Computed values

Zn2Mn3O8 [Pmn2_1, no. 31] | r2SCAN+U | distance to the convex hull 0.0 meV/atom | calculated density 5.33 g cm⁻³ [experimental value: Zn2Mn3O8 (ordered spinel): density = 5.06 g/cm³ (X-ray density)]
LiTlNpF6 [P-31c, no. 163] | r2SCAN | distance to the convex hull 82 meV/atom | atomization energy per atom 4.79 eV per atom | calculated density 5.68 g cm⁻³ | ΔE_f with SOC -3.289 eV per atom
monetite (dicalcium phosphate) [P1, no. 1] | r2SCAN | distance to the convex hull 0.0 meV/atom | atomization energy per atom 5.33 eV per atom | calculated density 2.92 g cm⁻³ [experimental value: CaHPO4 (P-1): density = 2.92 g/cm³ (298 K)]
CuMgZnF6 [P4_2nm, no. 102] | r2SCAN | distance to the convex hull 24 meV/atom | atomization energy per atom 4.10 eV per atom | calculated density 4.42 g cm⁻³
Ag2HfTeO6 [R3, no. 146] | r2SCAN | distance to the convex hull 42 meV/atom | atomization energy per atom 4.72 eV per atom | calculated density 7.37 g cm⁻³ | ΔE_f with SOC -1.564 eV per atom
CeAgOTe [P4/nmm, no. 129] | r2SCAN | distance to the convex hull 0.0 meV/atom | atomization energy per atom 5.04 eV per atom | calculated density 7.41 g cm⁻³ | ΔE_f with SOC -2.041 eV per atom
ZnV2O4 [P1, no. 1] | r2SCAN+U | distance to the convex hull 25 meV/atom | calculated density 5.15 g cm⁻³ [experimental value: ZnV2O4 (Fd-3m): density = 5100 kg/m³]
CaNi2Fe(PO4)3 [Imma, no. 74] | r2SCAN+U | distance to the convex hull 0.0 meV/atom | calculated density 3.79 g cm⁻³
Na6NiCl8 [Fm-3m, no. 225] | r2SCAN+U | distance to the convex hull 6 meV/atom | calculated density 2.33 g cm⁻³
Cu2ScO4 [C2/c, no. 15] | r2SCAN | distance to the convex hull 4 meV/atom | atomization energy per atom 5.13 eV per atom | calculated density 5.67 g cm⁻³
CrTiMoO6 [P4_2nm, no. 102] | r2SCAN+U | distance to the convex hull 10 meV/atom | calculated density 5.11 g cm⁻³
CuAsS2 [R-3, no. 148] | r2SCAN | distance to the convex hull 106 meV/atom | atomization energy per atom 3.34 eV per atom | calculated density 3.94 g cm⁻³
In2Te3 (indium(III) telluride) [Cc, no. 9] | r2SCAN+rVV10 | distance to the convex hull 7 meV/atom | atomization energy per atom 2.97 eV per atom | calculated density 5.63 g cm⁻³ | ΔE_f with SOC -0.409 eV per atom [experimental value: In2Te3 (F-43m): cohesive energy = 2.72 eV per atom (heats of formation), formation enthalpy = -47 kcal/mol (298 K); In2Te3 (sphalerite, F-43m): density = 5.8 g/cm³ (high-temperature form)]
LiHfF5 [C2/c, no. 15] | r2SCAN | distance to the convex hull 61 meV/atom | atomization energy per atom 5.54 eV per atom | calculated density 4.49 g cm⁻³ | ΔE_f with SOC -3.778 eV per atom
NaCuZrSe3 [Pnma] | r2SCAN | distance to the convex hull 0.0 meV/atom | atomization energy per atom 4.29 eV per atom | calculated density 5.10 g cm⁻³
RbK3F4 [Cmmm, no. 65] | r2SCAN | distance to the convex hull 7 meV/atom | atomization energy per atom 3.76 eV per atom | calculated density 2.94 g cm⁻³
SnC2O4 [C2/c] | r2SCAN+rVV10 | distance to the convex hull 170 meV/atom | atomization energy per atom 5.59 eV per atom | calculated density 3.68 g cm⁻³ | ΔE_f with SOC -1.256 eV per atom
KPuF6 [P-31c, no. 163] | r2SCAN+U | distance to the convex hull 0.0 meV/atom | calculated density 4.19 g cm⁻³
KHC4O4Cl2 [P1, no. 1] | r2SCAN | distance to the convex hull 246 meV/atom | atomization energy per atom 4.88 eV per atom | calculated density 2.11 g cm⁻³
Li4Ca3Sn2N6 [C2/m, no. 12] | r2SCAN | distance to the convex hull 23 meV/atom | atomization energy per atom 3.78 eV per atom | calculated density 3.85 g cm⁻³ | ΔE_f with SOC -0.592 eV per atom
Cd2Sn2AsP3 [C2, no. 5] | r2SCAN+rVV10 | distance to the convex hull 2 meV/atom | atomization energy per atom 3.08 eV per atom | calculated density 5.06 g cm⁻³ | ΔE_f with SOC -0.164 eV per atom
BaSrPbBr6 [P-31c, no. 163] | r2SCAN+rVV10 | distance to the convex hull 79 meV/atom | atomization energy per atom 3.73 eV per atom | calculated density 4.31 g cm⁻³ | ΔE_f with SOC -1.901 eV per atom
Na3Cr2SbS6 [C2/m] | r2SCAN | distance to the convex hull 57 meV/atom | atomization energy per atom 3.60 eV per atom | calculated density 3.46 g cm⁻³ | ΔE_f with SOC -1.055 eV per atom
LiCeCuS3 [P2_1/m, no. 11] | r2SCAN | distance to the convex hull 33 meV/atom | atomization energy per atom 4.52 eV per atom | calculated density 4.44 g cm⁻³